DFT results

According to PBE, Al2PtSrSi [I4mm] has a unit cell volume (Z = 2) of 199.1 Å³.
At the MACE-MPA-0 (machine-learned potential) level, Ce3CrN [Pm-3m] shows a unit cell volume of 116.2 Å³, a number of formula units Z of 1 and a volume per atom of 23.24 Å³.
According to r2SCAN, Pd4PtAg4 [I4/mmm] has a unit cell volume of 285.7 Å³ and a number of formula units Z of 2.
At the r2SCAN+rVV10 level, Cs3Cr2H3F6 [Cm] shows a unit cell volume (28 atoms) of 496.7 Å³.
According to vdW-DF3-opt2, TlOCl [Pmmn] has a unit cell volume (6 atoms) of 127.6 Å³.
At the SevenNet-l3i5 (machine-learned potential) level, RuScCa2O6 [R-3] shows a unit cell volume (hexagonal axes) of 371.2 Å³ and a number of formula units Z of 3.
At the PBEsol level, HgCd3S2Se2 [P3m1] shows a unit cell volume of 213.4 Å³, a number of formula units Z of 1 and a volume per atom of 26.67 Å³.
At the r2SCAN level, Sn3As4 [R-3] shows a unit cell volume (hexagonal axes, Z = 6) of 975.7 Å³.